Calculated properties

With DFT-r2SCAN, we obtain for Hf5AgSn3 (P63/mcm) an imaginary part of the interband dielectric function at 0.5 eV of 56, an imaginary part of the interband dielectric function at 0.75 eV of 33, an imaginary part of the interband dielectric function at 1 eV of 26, an imaginary part of the interband dielectric function at 1.25 eV of 28, an imaginary part of the interband dielectric function at 1.5 eV of 21 and an imaginary part of the interband dielectric function at 2 eV of 18.
With DFT-r2SCAN, we obtain for Pd5In2Sb (I4/mmm) an imaginary part of the interband dielectric function at 0.5 eV of 56, an imaginary part of the interband dielectric function at 0.75 eV of 41, an imaginary part of the interband dielectric function at 1 eV of 30, an imaginary part of the interband dielectric function at 1.25 eV of 26, an imaginary part of the interband dielectric function at 1.5 eV of 17 and an imaginary part of the interband dielectric function at 2 eV of 11.
With DFT-r2SCAN, we obtain for Ca4InSnN2 (Amm2) an imaginary part of the interband dielectric function at 0.5 eV of 28, an imaginary part of the interband dielectric function at 0.75 eV of 11, an imaginary part of the interband dielectric function at 1 eV of 7.3, an imaginary part of the interband dielectric function at 1.25 eV of 6.9, an imaginary part of the interband dielectric function at 1.5 eV of 5.5 and an imaginary part of the interband dielectric function at 2 eV of 7.7.
With DFT-r2SCAN, we obtain for Ni2AgAl3 (P4/mmm) an imaginary part of the interband dielectric function at 3 eV of 13 and an imaginary part of the interband dielectric function at 5 eV of 9.2.
Calculations on Sr3LaZn4 (P4/mmm) with DFT-r2SCAN yield an imaginary part of the interband dielectric function at 3 eV of 5.1 and an imaginary part of the interband dielectric function at 5 eV of 4.8.
With DFT-r2SCAN, we obtain for Ca3Au2Sn3 (Cmcm) an imaginary part of the interband dielectric function at 3 eV of 12 and an imaginary part of the interband dielectric function at 5 eV of 5.3.
With DFT-r2SCAN, we obtain for PtAg5 (Cm) an imaginary part of the interband dielectric function at 0.5 eV of 64, an imaginary part of the interband dielectric function at 0.75 eV of 23, an imaginary part of the interband dielectric function at 1 eV of 14, an imaginary part of the interband dielectric function at 1.25 eV of 12, an imaginary part of the interband dielectric function at 1.5 eV of 13 and an imaginary part of the interband dielectric function at 2 eV of 12.
With DFT-r2SCAN, we obtain for MgPtAs (F-43m) an imaginary part of the interband dielectric function at 0.5 eV of 4.0, an imaginary part of the interband dielectric function at 0.75 eV of 2.1, an imaginary part of the interband dielectric function at 1 eV of 7.1, an imaginary part of the interband dielectric function at 1.25 eV of 13, an imaginary part of the interband dielectric function at 1.5 eV of 9.9 and an imaginary part of the interband dielectric function at 2 eV of 6.8.
With DFT-r2SCAN, we obtain for Sr4Pd2Pt (R-3m) an imaginary part of the interband dielectric function at 0.5 eV of 43, an imaginary part of the interband dielectric function at 0.75 eV of 43, an imaginary part of the interband dielectric function at 1 eV of 23, an imaginary part of the interband dielectric function at 1.25 eV of 11, an imaginary part of the interband dielectric function at 1.5 eV of 12 and an imaginary part of the interband dielectric function at 2 eV of 16.
Calculations on Y2Rh3Zn (P63/mmc) with DFT-r2SCAN yield an imaginary part of the interband dielectric function at 3 eV of 17 and an imaginary part of the interband dielectric function at 5 eV of 6.6.
With DFT-r2SCAN, we obtain for YAgIn (P-62m) an imaginary part of the interband dielectric function at 0.5 eV of 23, an imaginary part of the interband dielectric function at 0.75 eV of 43, an imaginary part of the interband dielectric function at 1 eV of 37, an imaginary part of the interband dielectric function at 1.25 eV of 40, an imaginary part of the interband dielectric function at 1.5 eV of 25 and an imaginary part of the interband dielectric function at 2 eV of 22.
Calculations on ordered VW0.25Mo0.75 (Pmmm) with DFT-r2SCAN yield an imaginary part of the interband dielectric function at 0.5 eV of 55, an imaginary part of the interband dielectric function at 0.75 eV of 34, an imaginary part of the interband dielectric function at 1 eV of 29, an imaginary part of the interband dielectric function at 1.25 eV of 27, an imaginary part of the interband dielectric function at 1.5 eV of 28 and an imaginary part of the interband dielectric function at 2 eV of 26.
Calculations on SrGa2Bi (P21/m) with r²SCAN+rVV10 yield an imaginary part of the interband dielectric function at 0.5 eV of 73, an imaginary part of the interband dielectric function at 0.75 eV of 45, an imaginary part of the interband dielectric function at 1 eV of 25, an imaginary part of the interband dielectric function at 1.25 eV of 19, an imaginary part of the interband dielectric function at 1.5 eV of 18 and an imaginary part of the interband dielectric function at 2 eV of 21.
With DFT-r2SCAN, we obtain for Ca2Cu3Ga6 (P-62m) an imaginary part of the interband dielectric function at 3 eV of 11 and an imaginary part of the interband dielectric function at 5 eV of 5.2.
Calculations on FeRh4Zn2Si (P4/mmm) with DFT-r2SCAN yield an imaginary part of the interband dielectric function at 0.5 eV of 31, an imaginary part of the interband dielectric function at 0.75 eV of 26, an imaginary part of the interband dielectric function at 1 eV of 24, an imaginary part of the interband dielectric function at 1.25 eV of 24, an imaginary part of the interband dielectric function at 1.5 eV of 24 and an imaginary part of the interband dielectric function at 2 eV of 24.
With r²SCAN+rVV10, we obtain for Ni5SiTe2 (I4/mmm) an imaginary part of the interband dielectric function at 3 eV of 6.8 and an imaginary part of the interband dielectric function at 5 eV of 6.9.